* orthorhombic In₂ZnIr₂RhY₃ in Amm2: r2SCAN electric field gradient Vzz at Rh 4.43 ×10²¹ V/m², Rh quadrupolar asymmetry parameter ηQ 0.71, electric field gradient Vzz at Zn -1.20 ×10²¹ V/m², Zn quadrupolar asymmetry parameter ηQ 0.33, abs(CQ) for Zn 3.54 MHz, highest-frequency Zn NQR line 1.04 MHz
* rhombohedral Co₃VSc₂ in R3̄m: r2SCAN electric field gradient Vzz at Sc 1.91 ×10²¹ V/m², Sc quadrupolar asymmetry parameter ηQ 0.00, abs(CQ) for Sc 10.2 MHz, highest-frequency Sc NQR line 2.18 MHz, electric field gradient Vzz at V -1.57 ×10²¹ V/m², V quadrupolar asymmetry parameter ηQ 0.00
* tetragonal Au₄Cu₄Pd₅ in I4/m: r2SCAN electric field gradient Vzz at Cu -0.69 ×10²¹ V/m², Cu quadrupolar asymmetry parameter ηQ 0.99, abs(CQ) for Cu 3.65 MHz, highest-frequency Cu NQR line 2.10 MHz
* rhombohedral SnZn₂Au₄Mg in R3̄m: r2SCAN electric field gradient Vzz at Mg -0.17 ×10²¹ V/m², Mg quadrupolar asymmetry parameter ηQ 0.00, abs(CQ) for Mg 0.822 MHz, highest-frequency Mg NQR line 0.247 MHz, electric field gradient Vzz at Zn 5.08 ×10²¹ V/m², Zn quadrupolar asymmetry parameter ηQ 0.00
* tetragonal Y₂La₂O in P4/mmm: r2SCAN+rVV10 electric field gradient Vzz at La -15.5 ×10²¹ V/m², La quadrupolar asymmetry parameter ηQ 0.17, abs(CQ) for La 77.1 MHz, highest-frequency La NQR line 16.5 MHz, electric field gradient Vzz at O -2.42 ×10²¹ V/m², O quadrupolar asymmetry parameter ηQ 0.00
* Cs2Pb2TeS2 in C2/m: r2SCAN+rVV10 electric field gradient Vzz at Cs 7.02 ×10²¹ V/m², Cs quadrupolar asymmetry parameter ηQ 0.23, abs(CQ) for Cs 0.582 MHz, highest-frequency Cs NQR line 0.124 MHz, electric field gradient Vzz at Pb 27.8 ×10²¹ V/m², Pb quadrupolar asymmetry parameter ηQ 0.81
* KEu(SeO4)2 in P-1: r2SCAN electric field gradient Vzz at K -1.93 ×10²¹ V/m², K quadrupolar asymmetry parameter ηQ 0.82, abs(CQ) for K 2.82 MHz, highest-frequency K NQR line 1.56 MHz
* hexagonal GaMgPr in P6̄2m: r2SCAN electric field gradient Vzz at Mg -0.47 ×10²¹ V/m², Mg quadrupolar asymmetry parameter ηQ 0.43, abs(CQ) for Mg 2.25 MHz, highest-frequency Mg NQR line 0.653 MHz
* tetragonal PtFe₂V in P4/mmm: r2SCAN electric field gradient Vzz at V 1.34 ×10²¹ V/m², V quadrupolar asymmetry parameter ηQ 0.00, abs(CQ) for V 1.68 MHz, highest-frequency V NQR line 0.360 MHz, electric field gradient Vzz at Fe 1.78 ×10²¹ V/m², Fe quadrupolar asymmetry parameter ηQ 0.32
* tetragonal Sn₄Pt₃IrBa₂ in P4̄m2: r2SCAN electric field gradient Vzz at Ba 1.91 ×10²¹ V/m², Ba quadrupolar asymmetry parameter ηQ 0.21, abs(CQ) for Ba 10.9 MHz, highest-frequency Ba NQR line 5.48 MHz
* orthorhombic Al₃NiSr in Pnma: r2SCAN electric field gradient Vzz at Sr 5.63 ×10²¹ V/m², Sr quadrupolar asymmetry parameter ηQ 0.07, abs(CQ) for Sr 41.5 MHz, highest-frequency Sr NQR line 6.92 MHz, electric field gradient Vzz at Ni 2.27 ×10²¹ V/m², Ni quadrupolar asymmetry parameter ηQ 0.83
* orthorhombic BiSn₂Au in Cmcm: r2SCAN+rVV10 electric field gradient Vzz at Bi -11.4 ×10²¹ V/m², Bi quadrupolar asymmetry parameter ηQ 0.95, abs(CQ) for Bi 116 MHz, highest-frequency Bi NQR line 17.9 MHz
* triclinic BaFeB₂O₆ in P1̄: r2SCAN+U electric field gradient Vzz at B 2.67 ×10²¹ V/m², B quadrupolar asymmetry parameter ηQ 0.23, abs(CQ) for B 2.63 MHz, highest-frequency B NQR line 1.32 MHz
* monoclinic PbCa₂SrSe₄ in P2/m: r2SCAN+rVV10 electric field gradient Vzz at Sr -1.03 ×10²¹ V/m², Sr quadrupolar asymmetry parameter ηQ 0.34, abs(CQ) for Sr 7.63 MHz, highest-frequency Sr NQR line 1.26 MHz, electric field gradient Vzz at Pb 0.27 ×10²¹ V/m², Pb quadrupolar asymmetry parameter ηQ 0.88
* monoclinic CrYLaN₄ in P2₁/m: r2SCAN electric field gradient Vzz at Cr 2.33 ×10²¹ V/m², Cr quadrupolar asymmetry parameter ηQ 0.47, abs(CQ) for Cr 8.45 MHz, highest-frequency Cr NQR line 4.38 MHz
* tetragonal AuTi₂Si₂ in P4/mbm: r2SCAN electric field gradient Vzz at Ti 2.75 ×10²¹ V/m², Ti quadrupolar asymmetry parameter ηQ 0.38, abs(CQ) for Ti 16.4 MHz, highest-frequency Ti NQR line 3.47 MHz, electric field gradient Vzz at Si -2.74 ×10²¹ V/m²
* orthorhombic Y₄Sb₃Se in Cmmm: r2SCAN+rVV10 electric field gradient Vzz at Se 2.05 ×10²¹ V/m², Se quadrupolar asymmetry parameter ηQ 0.06
* orthorhombic ZrInCuSe₃ in Cmcm: r2SCAN electric field gradient Vzz at Cu 0.82 ×10²¹ V/m², Cu quadrupolar asymmetry parameter ηQ 0.27, abs(CQ) for Cu 4.36 MHz, highest-frequency Cu NQR line 2.20 MHz, electric field gradient Vzz at In 1.28 ×10²¹ V/m², In quadrupolar asymmetry parameter ηQ 0.94
* monoclinic Zn₃Rh₄Zr₂ in C2/m: r2SCAN electric field gradient Vzz at Zr 3.57 ×10²¹ V/m², Zr quadrupolar asymmetry parameter ηQ 0.27, abs(CQ) for Zr 15.2 MHz, highest-frequency Zr NQR line 4.49 MHz
* hexagonal AuNi₂AgO₄ in P6̄m2: r2SCAN+U electric field gradient Vzz at Ag -19.0 ×10²¹ V/m², Ag quadrupolar asymmetry parameter ηQ 0.00, Ni quadrupolar asymmetry parameter ηQ 0.00
* rhombohedral CrInTl₂Cl₆ in R3̄: r2SCAN+U+rVV10 electric field gradient Vzz at Cr 0.084 ×10²¹ V/m², Cr quadrupolar asymmetry parameter ηQ 0.21, abs(CQ) for Cr 0.305 MHz, highest-frequency Cr NQR line 0.153 MHz, electric field gradient Vzz at Cl 11.0 ×10²¹ V/m², Cl quadrupolar asymmetry parameter ηQ 0.12
* rhombohedral ordered Mg₀.₂₅Cd₀.₇₅Cl₂ in R3̄m: r2SCAN+rVV10 electric field gradient Vzz at Mg 0.21 ×10²¹ V/m², Mg quadrupolar asymmetry parameter ηQ 0.00, abs(CQ) for Mg 1.00 MHz, highest-frequency Mg NQR line 0.301 MHz, electric field gradient Vzz at Cd 2.46 ×10²¹ V/m², Cd quadrupolar asymmetry parameter ηQ 0.18
* cubic InNiTl₂F₆ in Fm3̄m: r2SCAN+U electric field gradient Vzz at Tl 0.00 ×10²¹ V/m², electric field gradient Vzz at Ni 0.00 ×10²¹ V/m², electric field gradient Vzz at In 0.00 ×10²¹ V/m², electric field gradient Vzz at F 9.17 ×10²¹ V/m², F quadrupolar asymmetry parameter ηQ 0.00
* cubic IrAgFr₂F₆ in Fm3̄m: r2SCAN electric field gradient Vzz at Fr 0.00 ×10²¹ V/m², electric field gradient Vzz at Ag 0.00 ×10²¹ V/m², electric field gradient Vzz at Ir 0.00 ×10²¹ V/m², electric field gradient Vzz at F 17.0 ×10²¹ V/m², F quadrupolar asymmetry parameter ηQ 0.00
* orthorhombic AlTiSi in Cmcm: r2SCAN electric field gradient Vzz at Ti -3.00 ×10²¹ V/m², Ti quadrupolar asymmetry parameter ηQ 0.68, abs(CQ) for Ti 17.9 MHz, highest-frequency Ti NQR line 3.65 MHz, electric field gradient Vzz at Al 0.78 ×10²¹ V/m², Al quadrupolar asymmetry parameter ηQ 0.12
* tetragonal Pt₉TaHf₂ in P4/mmm: r2SCAN electric field gradient Vzz at Hf -0.17 ×10²¹ V/m², Hf quadrupolar asymmetry parameter ηQ 0.00, abs(CQ) for Hf 13.9 MHz, highest-frequency Hf NQR line 2.98 MHz, electric field gradient Vzz at Ta 6.59 ×10²¹ V/m², Ta quadrupolar asymmetry parameter ηQ 0.00
* Ba8Rh3Ag in R-3m: r2SCAN+rVV10 electric field gradient Vzz at Rh -3.83 ×10²¹ V/m², Rh quadrupolar asymmetry parameter ηQ 0.59, electric field gradient Vzz at Ag -5.38 ×10²¹ V/m², Ag quadrupolar asymmetry parameter ηQ 0.00
* KBaGaF6 in P312: r2SCAN electric field gradient Vzz at F 9.00 ×10²¹ V/m², F quadrupolar asymmetry parameter ηQ 0.17
* Sr2ZnTe3 in Pnma: r2SCAN+rVV10 electric field gradient Vzz at Zn -1.48 ×10²¹ V/m², Zn quadrupolar asymmetry parameter ηQ 0.43, abs(CQ) for Zn 4.36 MHz, highest-frequency Zn NQR line 1.26 MHz
* tetragonal CuSrPS₄ in I4̄: r2SCAN+rVV10 electric field gradient Vzz at Sr 5.51 ×10²¹ V/m², Sr quadrupolar asymmetry parameter ηQ 0.00, abs(CQ) for Sr 40.6 MHz, highest-frequency Sr NQR line 6.77 MHz, electric field gradient Vzz at Cu 1.94 ×10²¹ V/m², Cu quadrupolar asymmetry parameter ηQ 0.00
* tetragonal InPd₄MgSc₂ in P4/mmm: r2SCAN electric field gradient Vzz at Mg 0.15 ×10²¹ V/m², Mg quadrupolar asymmetry parameter ηQ 0.00, abs(CQ) for Mg 0.740 MHz, highest-frequency Mg NQR line 0.222 MHz, electric field gradient Vzz at Pd 1.65 ×10²¹ V/m², Pd quadrupolar asymmetry parameter ηQ 0.61
* rhombohedral Ti₃AgTe₆ in R3̄: r2SCAN+rVV10 electric field gradient Vzz at Ag -1.63 ×10²¹ V/m², Ag quadrupolar asymmetry parameter ηQ 0.00, electric field gradient Vzz at Te -10.6 ×10²¹ V/m², Te quadrupolar asymmetry parameter ηQ 0.87